{"formula": "BOF (boron fluoride oxide)", "sg": "#4", "xc": "r²SCAN+rVV10", "volume of the unit cell (Z = 2) [Å³]": 66.54, "volume per atom [Å³]": 11.09}
{"formula": "PtCs2Te2", "sg": "#12", "xc": "PBEsol", "volume of the unit cell [Å³]": 369.8, "number of formula units Z": 2}